Cu(111) [Fm-3m]/LaSeF(10-12) [P63/mmc] interface, lattice match 2
functional: r²SCAN+rVV10
remark: this method failed a lab check: work of separation
work per unit area to separate the interface into two free surfaces: 1.08 J/m^2